compound  method  remark  metal work function after separation from the dielectric [eV]  unrelaxed W_ad [J m⁻²]
Zr3Mn/HfSiO4  r²SCAN  a learned potential made the glass  3.217  2.403